Simulation summary

orthorhombic Mg2Ir2Sn [Immm] by r²SCAN -> reflectivity (450 nm) 43 %, reflectivity (550 nm) 46 %, reflectivity (633 nm) 52 %, reflectivity (650 nm) 53 %